Calculated properties

rhombohedral Y2C(0001) contact on tetragonal ZnF2(100); r2SCAN+rVV10 with HSE06 band edges (remark: this method failed a lab check: a barrier's change between two metals on one substrate); n-type Schottky barrier height: 0.24 eV; p-type Schottky barrier height: 5.92 eV
ordered TaGe0.25Si1.75 in C2; DFT (PBEsol); atomic volume: 15 Å³/atom
AgPd2Rh in R-3m; DFT (r2SCAN); CIELAB lightness: 86; a*: 0.00; CIELAB b* (+ yellow, − blue): 5; C* value in CIELAB color space: 5
GaTi4N2 in Cmcm; DFT (r2SCAN); ħω_ph at 50% of cumulative ρ(77 K): 20 meV
WLiCs2F6 in Pmmn; r2SCAN+U; principal component of the electric field gradient at the cesium site: 2.41 ×10²¹ V/m²; (Vxx − Vyy)/Vzz at the Cs site: 0.90; unsigned quadrupole coupling constant (QCC) of Cs: 0.200 MHz; position of the highest-frequency peak in the cesium NQR spectrum: 0.039 MHz; principal component of the electric field gradient at the lithium site: 0.159 ×10²¹ V/m²; (Vxx − Vyy)/Vzz at the Li site: 0.64
TiK2TeO6 in Fm-3m; DFT (PBEsol); bulk modulus K: 166 GPa
BiSbTe2S in R3m; r2SCAN + SOC (remark: The undoped crystal's own electrons and holes change the coefficient by 10 μV/K or more up to 10¹⁸ per cm³ at 300 K, up to 10¹⁹ at 600 K and up to 10²⁰ at 900 K, and the second set's often at heavier doping and lower temperature too. Those values hang on the gap, and on giving electrons and holes the same relaxation time. r2SCAN usually makes a gap too narrow. HSE06 gives these bands a gap of 0.05 eV); thermopower S (undoped, a direction, 600 K): -66 μV K⁻¹; undoped thermopower at 600 K with ∇T along c: 184 μV K⁻¹; undoped thermopower at 900 K with ∇T along c: 232 μV K⁻¹
PdSr2O3 in Immm; hybrid DFT (HSE06); calculated Eg^dir: 2.29 eV; calculated SOC-corrected band gap: 2.04 eV
C9H6FeO8 in P-1, pressurized to 0.5 GPa; r2SCAN0; calculated lowest direct band-gap energy E_dir: 4.698 eV
Ag2V2O7 in C2/m; DFT (r2SCAN); E_form: -1.6 eV per atom
In4Pt2Gd5 in Pbam; DFT (r2SCAN); DOS at the Fermi level (SOC included): 0.49 per eV per atom
Cu2NaTeCl8 in P-1; r2SCAN+rVV10; electron band mass: 3.30 mₑ